magnesium metaniobate (Pbcn, orthorhombic) | r²SCAN, quasi-harmonic to first order | r2SCAN-calculated average linear thermal expansivity at T = 300 K: 6.3 ppm/K | mean linear CTE (300–1000 K, r2SCAN): 7.7 ppm/K | average Grüneisen parameter at 300 K (r2SCAN): 1.02 | r2SCAN thermal pressure coefficient at 300 K: 2.73 MPa/K